{"compound": "WFe2Ni", "space_group": "P4/mmm", "method": "r²SCAN-L", "electronic density of states near the Fermi level (within about 0.2 eV) [states/eV per atom]": 0.553, "Fermi-surface average of v_F [10⁵ m/s]": 3.333, "spin polarisation of the electronic states near the Fermi level [%]": -65.60, "highest spin magnetic moment among all atomic sites [Bohr magnetons]": 1.335}
{"compound": "AgFe2SbTe4", "space_group": "I-42m", "method": "LDA", "remark": "not the ground state", "electronic density of states near the Fermi level (within about 0.2 eV) [states/eV per atom]": 1.345, "spin polarisation of the electronic states near the Fermi level [%]": -67.98, "highest spin magnetic moment among all atomic sites [Bohr magnetons]": 3.102}
{"compound": "InSc₂CSn", "space_group": "P4/mmm", "method": "vdW-DF", "electronic density of states near the Fermi level (within about 0.2 eV) [states/eV per atom]": 0.401}
{"compound": "Ba2HfNbO6", "space_group": "Fm-3m", "system": "+1% biaxial strain in the (111) plane", "method": "TASK", "electronic density of states near the Fermi level (within about 0.2 eV) [states/eV per atom]": 0.254}
{"compound": "HfNbBN", "space_group": "R3m", "system": "in the unit cell of HfNbCN", "method": "LDA", "electronic density of states near the Fermi level (within about 0.2 eV) [states/eV per atom]": 0.349, "Fermi-surface average of v_F [10⁵ m/s]": 5.656}
{"compound": "InPbBi", "space_group": "Cm", "method": "PBEsol+D3(BJ)", "electronic density of states near the Fermi level (within about 0.2 eV) [states/eV per atom]": 0.508}
{"compound": "ZnIn5Ga4", "space_group": "C2/m", "system": "(100) surface, 8.4 Å film", "method": "r²SCAN", "remark": "doubtful", "electronic density of states near the Fermi level (within about 0.2 eV) [states/eV per atom]": 0.463}
{"compound": "Ag2BC2", "space_group": "I4/mmm", "method": "HSE12", "electronic density of states near the Fermi level (within about 0.2 eV) [states/eV per atom]": 0.280, "shear modulus (VRH average) [GPa]": 22.24, "E_Hill [GPa]": 59.56, "elastic stiffness c11 [GPa]": 181.1, "elastic stiffness c12 [GPa]": 121.6, "elastic stiffness c13 [GPa]": 20.18}
{"compound": "WP", "space_group": "I4₁md", "method": "HSE", "electronic density of states near the Fermi level (within about 0.2 eV) [states/eV per atom]": 0.422, "Fermi-surface average of v_F [10⁵ m/s]": 5.631}
{"compound": "LiFe₃C", "space_group": "Pm3̄m", "method": "PBEsol+SOC", "electronic density of states near the Fermi level (within about 0.2 eV) [states/eV per atom]": 0.785, "highest spin magnetic moment among all atomic sites [Bohr magnetons]": 1.748, "max. abs. orbital moment on a single atom [Bohr magnetons]": 0.074}
{"compound": "La₂CuIrAs₂O₂", "space_group": "P4̄m2", "system": "-4.5% (001) biaxial strain, out-of-plane dimension fixed", "method": "r²SCAN", "electronic density of states near the Fermi level (within about 0.2 eV) [states/eV per atom]": 0.439, "strain energy per atom [meV/atom]": 61.19, "mean in-plane stress σ_∥ (positive = tensile) [GPa]": -12.91}
{"compound": "IrPdCuAl", "space_group": "F4̄3m", "system": "uniaxial [110] strain of +1%", "method": "HSE", "electronic density of states near the Fermi level (within about 0.2 eV) [states/eV per atom]": 0.270, "Fermi-surface average of v_F [10⁵ m/s]": 7.402, "strain energy per atom [meV/atom]": 0.997, "uniaxial stress (+ tensile, − compressive) [GPa]": 2.298}
{"compound": "Cu₆Zn", "space_group": "R3̄", "system": "(101̄1) face, d_slab = 12.7 Å", "method": "r²SCAN+D3(BJ)", "electronic density of states near the Fermi level (within about 0.2 eV) [states/eV per atom]": 0.297}
{"compound": "RuIr", "space_group": "Pmma", "system": "(001) face, d_slab = 4.7 Å", "method": "HLE17", "remark": "doubtful", "electronic density of states near the Fermi level (within about 0.2 eV) [states/eV per atom]": 1.360}
{"compound": "Ti₃Ir", "space_group": "P4/mmm", "method": "HSE", "electronic density of states near the Fermi level (within about 0.2 eV) [states/eV per atom]": 1.058, "Fermi-surface average of v_F [10⁵ m/s]": 3.669, "shear modulus (VRH average) [GPa]": 77.41, "E_Hill [GPa]": 203.5, "total energy with respect to the Pm3̄n structure [meV/atom]": 57.45, "ν_VRH": 0.314}
{"compound": "Zr2ZnN", "space_group": "Cmcm", "method": "GGA-PBEsol", "electronic density of states near the Fermi level (within about 0.2 eV) [states/eV per atom]": 0.494, "shear modulus (VRH average) [GPa]": 86.54, "E_Hill [GPa]": 218.3, "ν_VRH": 0.262, "v_L (polycrystal) [km/s]": 6.124, "v_t (polycrystal) [km/s]": 3.480}
{"compound": "ScSbSe", "space_group": "I4/mmm", "method": "HSE12s", "remark": "doubtful: the k-mesh, or the interpolation on it, may be too coarse", "electronic density of states near the Fermi level (within about 0.2 eV) [states/eV per atom]": 0.045}
{"compound": "Zr₄NbGa₃", "space_group": "I4/mcm", "system": "(101) face, d_slab = 11.7 Å", "method": "GGA-PBEsol", "electronic density of states near the Fermi level (within about 0.2 eV) [states/eV per atom]": 1.079}
{"compound": "AuIn₂", "space_group": "Fm3̄m", "method": "revTPSS", "electronic density of states near the Fermi level (within about 0.2 eV) [states/eV per atom]": 0.337, "Fermi-surface average of v_F [10⁵ m/s]": 11.96}
{"compound": "PtCd₂", "space_group": "Cmcm", "system": "in the unit cell of PtAg₂", "method": "LDA", "electronic density of states near the Fermi level (within about 0.2 eV) [states/eV per atom]": 0.314}
{"compound": "Ga2AsSb", "space_group": "R-3m", "system": "on the lattice of Al2AsSb", "method": "r²SCAN", "electronic density of states near the Fermi level (within about 0.2 eV) [states/eV per atom]": 0.423, "Fermi-surface average of v_F [10⁵ m/s]": 9.940}
{"compound": "Cu₂ZrP₂", "space_group": "P3̄m1", "method": "vdW-DF3-opt2", "electronic density of states near the Fermi level (within about 0.2 eV) [states/eV per atom]": 0.147}
{"compound": "SrMgAl₃", "space_group": "I4̄m2", "method": "MN12-L", "electronic density of states near the Fermi level (within about 0.2 eV) [states/eV per atom]": 0.265}
{"compound": "LiYbAg2Sb2", "space_group": "P-3m1", "system": "+3% biaxial strain in the (0001) plane", "method": "r²SCAN", "remark": "doubtful: the average over energy may be far from the value at the Fermi level itself, and can even change the other way", "electronic density of states near the Fermi level (within about 0.2 eV) [states/eV per atom]": 1.022}
{"compound": "Au2GeTe3", "space_group": "Imm2", "method": "HSE", "electronic density of states near the Fermi level (within about 0.2 eV) [states/eV per atom]": 0.142}
{"compound": "TaVSn2", "space_group": "I4mm", "system": "at 1 GPa", "method": "HISS", "electronic density of states near the Fermi level (within about 0.2 eV) [states/eV per atom]": 0.395, "Fermi-surface average of v_F [10⁵ m/s]": 3.161}
{"compound": "EuRu₂As₂", "system": "(101)-oriented film, ~8 Å thick, outermost As replaced by P", "method": "GGA-PBEsol", "electronic density of states near the Fermi level (within about 0.2 eV) [states/eV per atom]": 1.286, "spin polarisation of the electronic states near the Fermi level [%]": 32.50, "highest spin magnetic moment among all atomic sites [Bohr magnetons]": 6.761}
{"compound": "Sc3IrO", "space_group": "R-3c", "system": "(10-10) surface, 5.3 Å film", "method": "r²SCAN", "electronic density of states near the Fermi level (within about 0.2 eV) [states/eV per atom]": 0.716}
{"compound": "ZrTiSi", "space_group": "P4/nmm", "method": "GGA-PBEsol", "electronic density of states near the Fermi level (within about 0.2 eV) [states/eV per atom]": 0.850}
{"compound": "CoNi₇", "space_group": "Fm3̄m", "method": "HSE", "remark": "doubtful", "electronic density of states near the Fermi level (within about 0.2 eV) [states/eV per atom]": 0.491}
{"compound": "ScAgAs2", "space_group": "P4/nmm", "method": "r²SCAN", "electronic density of states near the Fermi level (within about 0.2 eV) [states/eV per atom]": 0.285}
{"compound": "Mg₂PtAg₃O₆", "system": "(010)-oriented film, thickness ≈ 14 Å, indexed as {11-20} in the underlying hexagonal cell, Ca substituted for the outermost Mg", "method": "HSE", "electronic density of states near the Fermi level (within about 0.2 eV) [states/eV per atom]": 0.351}